Simulation summary

PBEsol gives Rh2RuSc3 in P-3m1, trigonal a density of states within about 0.4 eV of the Fermi energy of 0.378 states/eV per atom, a ΔE_mix vs. Pm-3m ScRh and Pm-3m ScRu of -33.42 meV atom⁻¹, an arithmetic mean of the Voigt and Reuss shear moduli of 69.63 GPa, an E_VRH of 181.9 GPa, a maximum phonon frequency at Γ (simulation cell) of 260.5 cm-1 and a Hill-averaged Poisson ratio of 0.306.

AM05 predicts that AlNi2Ge in P4/mmm, tetragonal has a density of states within about 0.4 eV of the Fermi energy of 0.367 states/eV per atom.

PBEsol predicts that Pt3Np in P63/mmc, hexagonal has a density of states within about 0.4 eV of the Fermi energy of 1.946 states/eV per atom, an electron spin polarization in an energy window around E_F of 92.31 % and a maximum local spin moment of 2.958 Bohr magnetons.

HSE06 gives Mo9TiTa2 in Immm, orthorhombic (with the lattice vectors of Hf2TiMo9) a density of states within about 0.4 eV of the Fermi energy of 0.453 states/eV per atom.

PBEsol gives Al3Ag5 in P-4m2, tetragonal a density of states within about 0.4 eV of the Fermi energy of 0.265 states/eV per atom.

PBEsol predicts that SrPdSiGe2 in Fmm2 has a density of states within about 0.4 eV of the Fermi energy of 0.337 states/eV per atom.

rMS-RPBEl gives BiSn2Au4Sb in Fmmm, orthorhombic a density of states within about 0.4 eV of the Fermi energy of 0.457 states/eV per atom.

HSE06 gives TiB12 in Fm-3m, cubic a density of states within about 0.4 eV of the Fermi energy of 0.108 states/eV per atom.

LAK gives GaRu3 in P63/mmc, hexagonal (remark: doubtful: the average over energy may be far from the value at the Fermi level itself, and can even change the other way) a density of states within about 0.4 eV of the Fermi energy of 1.302 states/eV per atom.

AM05 predicts that Pt3Ni3Cr2 in Fmmm, orthorhombic has a density of states within about 0.4 eV of the Fermi energy of 1.261 states/eV per atom, an electron spin polarization in an energy window around E_F of 64.23 % and a maximum local spin moment of 2.435 Bohr magnetons.

HSE12 gives Hg substituting for Ga (Hg_Ga) in ordered ZrPtGa0.5Al0.5 in P-6m2, hexagonal (substituted fraction x = 1/6) a density of states within about 0.4 eV of the Fermi energy of 0.488 states/eV per atom.

vdW-DF gives Ni4RhNb in F-43m, cubic a density of states within about 0.4 eV of the Fermi energy of 1.188 states/eV per atom.

HSE06 gives YbAs in Fm-3m, cubic a density of states within about 0.4 eV of the Fermi energy of 1.008 states/eV per atom.

PBEsol gives beta-MgAgSb in P4/nmm, tetragonal a density of states within about 0.4 eV of the Fermi energy of 0.347 states/eV per atom.

BEEF-vdW gives Zn17Y2 in R-3m, rhombohedral a density of states within about 0.4 eV of the Fermi energy of 0.264 states/eV per atom.

PBEsol predicts that Pd3Co5 in Amm2, orthorhombic has a density of states within about 0.4 eV of the Fermi energy of 0.981 states/eV per atom, an electron spin polarization in an energy window around E_F of -69.47 %, a maximum local spin moment of 1.839 Bohr magnetons and a mixing enthalpy (reference states: Co and Pd, both in space group P63/mmc) of 54.45 meV atom⁻¹.